DFT results

Task: estimate the r2SCAN meta-GGA result for Li7Co8C32O32I [R3m].
Answer: volume of the conventional unit cell (hexagonal axes) 4121 Å³, number of formula units Z 3 and volume per atom 17.17 Å³

Task: estimate the DFT (PBEsol) result for InCr4NiSe8 [F-43m] (remark: doubtful).
Answer: volume of the conventional unit cell (Z = 4) 1131 Å³

Task: estimate the HSE06 hybrid DFT result for orthorhombic Al8 Ir1 Pt2 Rh5 [#69].
Answer: volume of the conventional unit cell 861.3 Å³ and number of atoms in the cell 64

Task: estimate the DFT (PBEsol) result for cubic Al2 Co1 [#225].
Answer: volume of the conventional unit cell 176.1 Å³, number of atoms in the cell 12 and volume per atom 14.67 Å³

Task: estimate the DFT (PBEsol) result for spinel MgIn2Se4.
Answer: volume of the conventional unit cell 1440 Å³ and number of atoms in the cell 56

Q: What does DFT (PBEsol) give for Fe2Pb [P63/mmc]?
A: The volume of the conventional unit cell (6 atoms) is 90.89 Å³.

Q: What does PET-OMat-S (machine-learned potential) give for orthorhombic Co1 Mn1 Ni5 Pd1 [#38]?
A: The volume of the conventional unit cell is 186.9 Å³ and the number of atoms in the cell is 16.

Task: estimate the r2SCAN meta-GGA result for rhombohedral In1 Te6 Zn5 [#160].
Answer: volume of the conventional unit cell (hexagonal axes, Z = 6) 2097 Å³

Task: estimate the r²SCAN+U result for rhombohedral Fe2 Lu1 O4 [#166].
Answer: volume of the conventional unit cell (hexagonal axes) 259.1 Å³ and number of atoms in the cell 21

Q: What does rev-vdW-DF2 give for tetragonal Ge5 Hf2 Si3 [#119]?
A: The volume of the conventional unit cell is 495.1 Å³ and the number of formula units Z is 2.

Task: estimate the DFT-LDA result for tetragonal Al1 Hf5 Hg4 [#123].
Answer: volume of the conventional unit cell (10 atoms) 191.3 Å³

Task: estimate the HSE06 hybrid DFT result for rhombohedral Cd1 Mg1 Se3 Zn1 [#160].
Answer: volume of the conventional unit cell (hexagonal axes, 18 atoms) 470.8 Å³

Task: estimate the r2SCAN meta-GGA result for NaBaCrH6 [F-43m].
Answer: volume of the conventional unit cell (36 atoms) 475.2 Å³ and volume per atom 13.20 Å³

Q: What does PBE0 give for Li2CdGeS4 [Pmn21]?
A: The volume of the conventional unit cell (16 atoms) is 341.1 Å³.

Q: What does PET-MAD-S 1.6 (machine-learned potential) give for hexagonal As1 Bi1 [#194]?
A: The volume of the conventional unit cell is 109.2 Å³ and the number of formula units Z is 2.

Q: What does r²SCAN+U give for cubic Cr2 F6 O1 V2 [#227]?
A: The volume of the conventional unit cell (Z = 8) is 1042 Å³.